First-principles data

ThSbTe in P4/nmm, no. 129 was studied in r2SCAN with the coupling to phonons, where its Sommerfeld constant γ from r2SCAN equals 4.14 mJ/(mol K²). Within r2SCAN with the coupling to phonons, Zr2Nb4Pb in I4/mmm, no. 139 is found to have a Sommerfeld constant γ from r2SCAN of 28.72 mJ/(mol K²). Ba6IrAu in R3, no. 146 was studied in r2SCAN with the coupling to phonons, where its Sommerfeld constant γ from r2SCAN equals 9.61 mJ/(mol K²). Within r2SCAN with the coupling to phonons, Er2NiSn6 in Cmmm, no. 65 is found to have a Sommerfeld constant γ from r2SCAN of 8.50 mJ/(mol K²). Within r2SCAN with the coupling to phonons, Hf4ZrC5 in I4/m, no. 87 is found to have a Sommerfeld constant γ from r2SCAN of 3.35 mJ/(mol K²). Pm3Pd20P6 in Fm-3m, no. 225 was studied in r2SCAN with the coupling to phonons, where its Sommerfeld constant γ from r2SCAN equals 49.91 mJ/(mol K²).